{"formula": "Rb3Ac3ZrO8", "sg": "R-3m", "xc": "r²SCAN", "distance to the next valence band [eV]": 0.00}
{"formula": "KLiTeI6", "sg": "P312", "xc": "r²SCAN+rVV10", "distance to the next valence band [eV]": 0.00}
{"formula": "Ba2Zn2P2O", "sg": "C2/m", "xc": "r²SCAN", "distance to the next valence band [eV]": 0.00}
{"formula": "C4H8ErNO8", "sg": "P21", "xc": "r²SCAN+rVV10", "distance to the next valence band [eV]": 0.00}
{"formula": "NaClO2·3H2O", "sg": "P-1", "xc": "r²SCAN+rVV10", "distance to the next valence band [eV]": 0.07}
{"formula": "Sr7Zr(BO3)6", "sg": "R-3", "xc": "r²SCAN", "distance to the next valence band [eV]": 0.00}
{"formula": "KScSnBr6", "sg": "P-31c", "xc": "r²SCAN+rVV10", "distance to the next valence band [eV]": 0.00}
{"formula": "K3SbSe3", "sg": "P213", "xc": "r²SCAN+rVV10", "distance to the next valence band [eV]": 0.00}
{"formula": "AuO", "sg": "P21/c", "xc": "r²SCAN", "distance to the next valence band [eV]": 1.01}
{"formula": "Ag3(AsF6)Cl2", "sg": "C2/m", "xc": "r²SCAN", "distance to the next valence band [eV]": 0.11}
{"formula": "BaB2Se4", "sg": "I4/m", "xc": "r²SCAN", "distance to the next valence band [eV]": 0.00}
{"formula": "C10H22N2O", "sg": "C2/c", "xc": "r²SCAN+rVV10", "distance to the next valence band [eV]": 0.00}
{"formula": "MoFeSn", "sg": "F-43m", "xc": "r²SCAN", "distance to the next valence band [eV]": 0.00}
{"formula": "C2P4O4S4F4", "sg": "P2/c", "xc": "r²SCAN+rVV10", "distance to the next valence band [eV]": 0.01}
{"formula": "NaAgCl2", "sg": "R-3m", "xc": "r²SCAN", "distance to the next valence band [eV]": 0.00}
{"formula": "C17H15NO5", "sg": "P-1", "xc": "r²SCAN+rVV10", "distance to the next valence band [eV]": 0.16}
{"formula": "RbAgLaCl5", "sg": "C2/c", "xc": "r²SCAN+rVV10", "distance to the next valence band [eV]": 0.00}